| formula | symmetry | system | observed | theory | result |
|---|---|---|---|---|---|
| FeCoBeP | P4/nmm | - | - | PBE | volumetric mass density 6.92 g/cm³; cohesive energy 4.75 eV atom⁻¹; D(E$_F$) 0.28 per eV per atom |
| Cs$_2$NaAuI$_4$Cl$_2$ | P2$_1$/c | no spin | - | PBE | volumetric mass density 3.78 g/cm³; cohesive energy 2.44 eV atom⁻¹ |
| ThRhGe | Cmcm | - | - | r²SCAN | volumetric mass density 10.57 g/cm³; D(E$_F$) 0.779 per eV per atom |
| rock-salt CsI | - | - | CsI (Pm-3m): density = 4.52 g/cm³ (single crystal, 293 K); CsI (bcc, Pm-3m): cohesive energy = 2.67 eV per atom | r²SCAN | volumetric mass density 3.65 g/cm³; cohesive energy 2.74 eV atom⁻¹ |
| SrCuSi | P-6m2 | - | - | r²SCAN | volumetric mass density 4.39 g/cm³; cohesive energy 3.83 eV atom⁻¹; D(E$_F$) 0.50 per eV per atom |
| Mn2CrF6 | P21/c | - | - | r2SCAN+U | volumetric mass density 3.90 g/cm³; energy relative to competing phases 22 meV atom⁻¹ |
| KPd$_2$P$_2$ | P4/mmm | - | - | r²SCAN | volumetric mass density 4.91 g/cm³; energy relative to competing phases 87 meV atom⁻¹; cohesive energy 3.65 eV atom⁻¹; D(E$_F$) 0.67 per eV per atom |
| Li2SrMgP2 | P3m1 | - | - | r²SCAN | volumetric mass density 2.67 g/cm³; energy relative to competing phases 13 meV atom⁻¹; cohesive energy 3.27 eV atom⁻¹ |
| MgTiTe$_2$ | P-3m1 | - | - | PBEsol | volumetric mass density 5.71 g/cm³; D(E$_F$) 0.71 per eV per atom |
| B2 YZn | Pm-3m | - | - | r²SCAN | volumetric mass density 5.65 g/cm³; cohesive energy 3.18 eV atom⁻¹; D(E$_F$) 0.95 per eV per atom |
| MgZn$_3$Se$_4$ | Cm | - | - | PBEsol | volumetric mass density 4.772 g/cm³; average nearest-neighbor distance ⟨d$_{NN}$⟩ 2.455 Å; a-axis length 14.96 Å; unit cell dimension b 4.032 Å; c 6.991 Å; lattice angle β of the conventional cell 117.8 degrees |
| Na$_5$Bi$_4$ | I4/mmm | - | - | r2SCAN+rVV10 | volumetric mass density 6.08 g/cm³; energy relative to competing phases 67 meV atom⁻¹; cohesive energy 2.11 eV atom⁻¹; D(E$_F$) 0.34 per eV per atom |
| Sr$_2$PI | R-3m | - | - | r2SCAN+rVV10 | volumetric mass density 4.05 g/cm³; energy relative to competing phases -75 meV atom⁻¹; cohesive energy 3.90 eV atom⁻¹ |
| PaMoBe$_4$ | P-6m2 | - | - | rev-vdW-DF2 | volumetric mass density 8.03 g/cm³; energy relative to competing phases 307 meV atom⁻¹; D(E$_F$) 0.68 per eV per atom |
| Cs4TeS5 | Pmc21 | - | - | r2SCAN+rVV10 | volumetric mass density 3.96 g/cm³; energy relative to competing phases 25 meV atom⁻¹; cohesive energy 3.11 eV atom⁻¹ |
| PdPtTe3 | R-3m | - | - | vdW-DF-cx | volumetric mass density 9.68 g/cm³; energy relative to competing phases 10 meV atom⁻¹; D(E$_F$) 0.34 per eV per atom |